rhombohedral BiFeO3 (R3c)
functional: r²SCAN+U, with HSE06's ε∞
ω_max(Γ) with LO–TO splitting: 654 cm⁻¹